First-principles data

Calculations on NaRhGeO4 (space group P21/m, no. 11) (element: Na, temperature: 600, vacancies: 2) with PET-MAD, by classical dynamics yield a log₁₀ D*(Na) (value or upper bound, 600 K, 2% Na vacancies, uMLIP MD) of -5.75 cm²/s and a base-10 logarithm of the sodium ion conductivity (or its upper limit) at 600 K with 2% vacancies on the sodium sublattice from molecular dynamics using a universal machine-learning potential of -0.96 S/cm.